Computed values

crystal & method & areal energy density of the interface [J m⁻²] \\
\hline
IrSn2 on InAlP2(110) & r²SCAN & 0.88 \\
C$_{49}$-TiSi$_{2}$ deposited on BAs(001) & r²SCAN & 0.59 \\
Na deposited on AlGaAs$_{2}$(001) & r²SCAN & -0.59 \\
MoRh$_{3}$ deposited on GaN(000$\bar{1}$) & r²SCAN & 1.27 \\